| formula | space group | theory | result |
|---|---|---|---|
| Cu₃ZnF₈ | P1, no. 1 | HSE06 | maximum absolute site-projected moment within Cu spheres 0.83 μ_B |
| Co8PdS8 | Fm-3m | HSE06 | maximum absolute site-projected moment within Co spheres 1.88 μ_B; maximum absolute site-projected moment within S spheres 0.13 μ_B |
| KCe₂Cl₆ | C2/c, no. 15 | HSE06 | maximum absolute site-projected moment within Ce spheres 1.24 μ_B |
| Cu₄(PO₄)₃ | P1̄, no. 2 | HSE06 | maximum absolute site-projected moment within Cu spheres 0.79 μ_B |
| La2NiPtO6 | C2/m | HSE06 | maximum absolute site-projected moment within Ni spheres 1.68 μ_B |
| BaSrCo₂O₆ | P6̄m2, no. 187 | HSE06 | maximum absolute site-projected moment within Co spheres 0.98 μ_B |
| Ra2BiFeO6 | Fm-3m | HSE06 | maximum absolute site-projected moment within Fe spheres 4.00 μ_B |
| Ba₆La₂Fe₄O₁₅ | Cc, no. 9 | HSE06 | maximum absolute site-projected moment within Fe spheres 3.89 μ_B; maximum absolute site-projected moment within O spheres 0.21 μ_B |